{"compound": "melt-quenched amorphous InGaZnO₄", "system": "Pt interstitial (Ptᵢ), arithmetic mean over sites", "method": "HSE", "remark": "this method failed its lab check; a learned potential made the glass", "(3+/2+) defect level above the top of the valence band [eV]": 0.82, "(3+/2+) defect level below the bottom of the conduction band [eV]": 1.87, "(1+/0) defect level above the top of the valence band [eV]": 2.08, "(1+/0) defect level below the bottom of the conduction band [eV]": 0.61, "(2+/0) defect level above the top of the valence band [eV]": 2.37, "(2+/0) defect level below the bottom of the conduction band [eV]": 0.32}
{"compound": "Pb2ZrTiO6 (lead zirconate titanate 50/50)", "space_group": "R3m", "system": "Cr_i", "method": "r2SCAN with HSE06 band edges", "remark": "further charges may be stable", "(6+/5+) defect level above the top of the valence band [eV]": 0.29, "(6+/5+) defect level below the bottom of the conduction band [eV]": 3.60, "(5+/4+) defect level above the top of the valence band [eV]": 0.50, "(5+/4+) defect level below the bottom of the conduction band [eV]": 3.39, "(4+/3+) defect level above the top of the valence band [eV]": 0.99, "(4+/3+) defect level below the bottom of the conduction band [eV]": 2.90}
{"compound": "C", "space_group": "Fd-3m", "system": "B on C's site next to Sn on C's site", "method": "HSE", "(1+/0) defect level above the top of the valence band [eV]": 1.27, "(1+/0) defect level below the bottom of the conduction band [eV]": 4.03, "(0/1-) defect level above the top of the valence band [eV]": 2.44, "(0/1-) defect level below the bottom of the conduction band [eV]": 2.87}
{"compound": "Rb2Zn2AsP", "space_group": "P-6m2", "system": "V_Rb", "method": "r2SCAN+rVV10 with HSE06 band edges", "(0/1-) defect level above the top of the valence band [eV]": 0.05, "(0/1-) defect level below the bottom of the conduction band [eV]": 1.13}
{"compound": "Sc2Se2S", "space_group": "C2/m", "system": "Mg_Sc, Wyckoff 2d, x = 0, y = 0.5, z = 0.5", "method": "HSE", "(0/1-) defect level above the top of the valence band [eV]": 0.01, "(0/1-) defect level below the bottom of the conduction band [eV]": 1.52}
{"compound": "Sr4As2O", "space_group": "I4/mmm", "system": "H_i", "method": "HSE", "(1+/1-) defect level above the top of the valence band [eV]": 0.94, "(1+/1-) defect level below the bottom of the conduction band [eV]": 0.89}
{"compound": "CaSi2O5", "space_group": "P-1", "system": "Li on Ca's site, site 2i at 0.11 0.53 0.21", "method": "HSE", "remark": "further charges may be stable", "(0/1-) defect level above the top of the valence band [eV]": 0.83, "(0/1-) defect level below the bottom of the conduction band [eV]": 6.10}
{"compound": "4H-SiC", "space_group": "P63mc", "system": "Al on Si's site next to Al on Si's site", "method": "HSE", "(0/1-) defect level above the top of the valence band [eV]": 0.12, "(0/1-) defect level below the bottom of the conduction band [eV]": 3.02, "(1-/2-) defect level above the top of the valence band [eV]": 0.82, "(1-/2-) defect level below the bottom of the conduction band [eV]": 2.32}
{"compound": "Si (elemental silicon)", "system": "Na_i", "method": "r2SCAN with HSE06 band edges", "(1+/0) defect level above the top of the valence band [eV]": 1.12, "(1+/0) defect level below the bottom of the conduction band [eV]": 0.03, "measured": "Si (Fd-3m): defect level below the conduction band 0.032 eV (for Na, donor, interstitial, implanted, annealed 720 C), defect level below the conduction band 0.032 eV (for Na, donor, interstitial, ion-implanted, annealed 670 C)"}
{"compound": "cubic caesium potassium antimonide", "system": "Sr_K", "method": "r2SCAN+rVV10 with HSE06 band edges", "remark": "further charges may be stable", "(1+/0) defect level above the top of the valence band [eV]": 1.76, "(1+/0) defect level below the bottom of the conduction band [eV]": 0.01}
{"compound": "monoclinic zirconium(IV) oxide", "space_group": "P2_1/c", "system": "F_i–N_O", "method": "PBE0", "remark": "N_O–F_i(+4) can rearrange into a lower defect; the host may rearrange around N_O–F_i(+4); N_O–F_i(+3) can rearrange into a lower defect; the host may rearrange around N_O–F_i(+3); N_O–F_i can rearrange into a lower defect", "(4+/3+) defect level above the top of the valence band [eV]": 1.30}
{"compound": "BaAg2S2", "space_group": "P-3m1", "system": "Sr_Ag", "method": "r2SCAN with HSE06 band edges", "(1+/0) defect level above the top of the valence band [eV]": 1.95, "(1+/0) defect level below the bottom of the conduction band [eV]": 0.01}
{"compound": "In2GeSe", "space_group": "I-42d", "system": "V_Ge", "method": "DD-RSH-CAM", "remark": "further charges may be stable", "(2+/0) defect level above the top of the valence band [eV]": 0.51, "(2+/0) defect level below the bottom of the conduction band [eV]": 0.04}
{"compound": "half-Heusler hafnium nickel stannide", "space_group": "F-43m", "system": "Sb_Sn", "method": "r2SCAN with HSE06 band edges", "remark": "further charges may be stable; Its formation energy is below zero at every Fermi level, so either the crystal takes up this defect in bulk, or a competing phase that would limit it isn't listed", "(1+/0) defect level above the top of the valence band [eV]": 0.45, "(1+/0) defect level below the bottom of the conduction band [eV]": 0.01}
{"compound": "CuCdGaS3", "space_group": "Cm", "system": "Ga_Cu", "method": "r2SCAN with HSE06 band edges", "remark": "further charges may be stable", "(2+/0) defect level above the top of the valence band [eV]": 1.22, "(2+/0) defect level below the bottom of the conduction band [eV]": 0.20}
{"compound": "cubic Y2O3", "space_group": "Ia-3", "system": "Hf on Y's site next to a vacancy of O", "method": "r²SCAN", "remark": "at or just beyond a band edge in HSE06", "(2-/3-) defect level above the top of the valence band [eV]": 5.31}
{"compound": "MgCN2", "space_group": "P63/mmc", "system": "interstitial N", "method": "r2SCAN with HSE06 band edges", "(2-/3-) defect level above the top of the valence band [eV]": 4.17, "(2-/3-) defect level below the bottom of the conduction band [eV]": 0.80}
{"compound": "C16H13ClO2S", "space_group": "P-1", "system": "N_O, 2i site at (0.16, 0.33, 0.49)", "method": "HSE", "(0/1-) defect level above the top of the valence band [eV]": 1.46, "(0/1-) defect level below the bottom of the conduction band [eV]": 2.02}
{"compound": "SrCaSi", "space_group": "Pnma", "system": "Sr_i", "method": "HSE", "remark": "further charges may be stable", "(2+/1+) defect level above the top of the valence band [eV]": 0.83, "(2+/1+) defect level below the bottom of the conduction band [eV]": 0.03, "(1+/0) defect level above the top of the valence band [eV]": 0.86, "(1+/0) defect level below the bottom of the conduction band [eV]": 0.00}
{"compound": "melt-quenched amorphous La18.18Hf18.18O63.64", "system": "In_Hf, mean across sites", "method": "HSE", "remark": "this method failed its lab check; a learned potential made the glass", "(1-/3-) defect level above the top of the valence band [eV]": 4.28, "(1-/3-) defect level below the bottom of the conduction band [eV]": 1.06}
{"compound": "monazite-type BiPO4", "space_group": "P21/c", "system": "Fe on Bi's site", "method": "HSE", "remark": "further charges may be stable", "(0/1-) defect level above the top of the valence band [eV]": 2.16, "(0/1-) defect level below the bottom of the conduction band [eV]": 3.17}
{"compound": "PtIn6Ge2O9", "space_group": "Fm-3m", "system": "interstitial H", "method": "HSE", "(1+/1-) defect level above the top of the valence band [eV]": 2.32, "(1+/1-) defect level below the bottom of the conduction band [eV]": 0.23}
{"compound": "monoclinic HfO2", "space_group": "P21/c", "system": "Al on Hf's site next to interstitial Li", "method": "HSE", "(1+/0) defect level above the top of the valence band [eV]": 0.63, "(1+/0) defect level below the bottom of the conduction band [eV]": 5.06}
{"compound": "Ge (germanium)", "system": "H_i–V_Ge", "method": "r²SCAN", "remark": "at or just beyond a band edge in HSE06", "(1+/0) defect level above the top of the valence band [eV]": -0.11}
{"compound": "bismuthinite (Bi2S3)", "space_group": "Pnma", "system": "P on S's site, site 4c at 0.05 0.25 0.63", "method": "HSE", "remark": "further charges may be stable", "(3+/1-) defect level above the top of the valence band [eV]": 1.03, "(3+/1-) defect level below the bottom of the conduction band [eV]": 0.95}
{"compound": "TaON", "space_group": "C2/m", "system": "Nd on Ta's site, site 4i at 0.1 0 0.21", "method": "r2SCAN with HSE06 band edges", "remark": "4f levels left out", "(1+/0) defect level above the top of the valence band [eV]": 1.10, "(1+/0) defect level below the bottom of the conduction band [eV]": 2.28, "(0/2-) defect level above the top of the valence band [eV]": 1.58, "(0/2-) defect level below the bottom of the conduction band [eV]": 1.80}
{"compound": "BaAgSb", "space_group": "P6_3/mmc", "system": "Sn_Sb", "method": "r2SCAN+rVV10 with HSE06 band edges", "(0/1-) defect level above the top of the valence band [eV]": 0.01, "(0/1-) defect level below the bottom of the conduction band [eV]": 0.50}
{"compound": "GdFeO3-type barium zirconium trisulfide", "system": "N_S, Wyckoff position 4c at (0.5, 0.25, 0.56)", "method": "HSE", "(3+/1+) defect level above the top of the valence band [eV]": 0.70, "(3+/1+) defect level below the bottom of the conduction band [eV]": 1.11, "(1+/1-) defect level above the top of the valence band [eV]": 1.05, "(1+/1-) defect level below the bottom of the conduction band [eV]": 0.76}
{"compound": "Cd3(AsO4)2 (cadmium orthoarsenate)", "space_group": "P2_1/c", "system": "N_O, 4e site (0.08, 0.57, 0.67)", "method": "HSE", "remark": "further charges may be stable", "(3+/2+) defect level above the top of the valence band [eV]": 1.10, "(3+/2+) defect level below the bottom of the conduction band [eV]": 2.41, "(2+/0) defect level above the top of the valence band [eV]": 1.66, "(2+/0) defect level below the bottom of the conduction band [eV]": 1.85, "(0/1-) defect level above the top of the valence band [eV]": 2.08, "(0/1-) defect level below the bottom of the conduction band [eV]": 1.43}
{"compound": "HgZn2Se3", "space_group": "Cc", "system": "La_Hg", "method": "r2SCAN+rVV10 with HSE06 band edges", "(1+/0) defect level above the top of the valence band [eV]": 1.43, "(1+/0) defect level below the bottom of the conduction band [eV]": 0.01}
{"compound": "CuPt2S4", "space_group": "P2/m", "system": "Cl_S, Wyckoff position 2m (0.25, 0, 0.76)", "method": "r2SCAN with HSE06 band edges", "(1+/0) defect level above the top of the valence band [eV]": 0.85, "(1+/0) defect level below the bottom of the conduction band [eV]": 0.06}
{"compound": "Sc2S3 (discandium trisulfide)", "space_group": "P-1", "system": "Zn_Sc, 2i site at (0.33, 0.33, 0)", "method": "HSE", "(1+/1-) defect level above the top of the valence band [eV]": 0.36, "(1+/1-) defect level below the bottom of the conduction band [eV]": 1.87}